First-principles data

Task: estimate the PET-OMAD-S (machine-learned potential) result for GaAgLa₂ [Fm3̄m].
Answer: cell volume 417.1 Å³, number of formula units Z 4 and volume per atom 26.07 Å³

Q: What does r2SCAN meta-GGA give for Ru₃Mo₂W [P6̄m2]?
A: The cell volume (6 atoms) is 87.55 Å³.

Q: What does r2SCAN+rVV10 give for Sn₄SbTe₃ [I4/mmm]?
A: The cell volume (Z = 2) is 490.2 Å³.

Q: What does MACE-MPA-0 (machine-learned potential) give for Mo₃Nb₂ [C2/m]?
A: The cell volume (Z = 2) is 165.8 Å³.